Simulation summary

BaSn<sub>2</sub>F<sub>11</sub> in Cmmm by r²SCAN → formation energy from the elements -2.81 eV atom⁻¹
Ba<sub>6</sub>TeSe<sub>2</sub>S<sub>3</sub> in C2/m, at 300 K by r2SCAN+rVV10 → lattice contribution to the thermal conductivity 3.4 W m-1 K-1, lattice thermal conductivity κ<sub>pure</sub> of isotopically pure material 3.4 W m-1 K-1, phonon thermal conductivity κ<sub>ph</sub> in grains of size 100 nm 2.1 W m-1 K-1, thermal diffusivity α (lattice only) 3.0 mm²/s, isochoric heat capacity Cv 1.14 MJ/(m³ K), heat-capacity-weighted anharmonic linewidth-to-frequency ratio in percent 1.9
PdGeSe<sub>4</sub> in P2/m by rVV10 → cell volume per atom 23.0 Å^3/atom
C<sub>2</sub>H<sub>10</sub>Cl<sub>2</sub>N<sub>2</sub> in P2<sub>1</sub>/c by r2SCAN+rVV10 → pressure coefficient of the band gap dE_g/dP 62.2 meV/GPa, computed dE_g/d ln V -1.28 eV, computed slope of the minimum direct gap vs. ln(V/V<sub>0</sub>) -2.37 eV, bulk modulus 20.6 GPa
Ta<sub>5</sub>Si<sub>3</sub>/4H-SiC (0001) interface by r2SCAN with HSE06 band edges (remark: this method failed its lab check) → electron injection barrier 1.24 eV, hole injection barrier 1.89 eV
La<sub>5</sub>ZnTe<sub>4</sub> (310) surface in I4/m, top layer La<sub>5</sub>ZnTe<sub>4</sub>, then La<sub>5</sub>ZnTe<sub>4</sub> by r2SCAN+rVV10 → shift of the outer Te atoms toward the vacuum, relative to the slab midplane 0.22 Å, shift of the outer Zn atoms toward the vacuum, relative to the slab midplane -0.14 Å
CsGdBeS<sub>3</sub> in Cmcm by r2SCAN+rVV10 → convex hull distance ΔE<sub>hull</sub> 41 meV per atom, cohesive energy of the solid 4.83 eV atom⁻¹, ρ<sub>calc</sub> 4.19 g/cm^3
BaBe<sub>2</sub>MnCl<sub>8</sub> in R-3 by r2SCAN+U → volume magnetization μ<sub>0M</sub> 0.22 T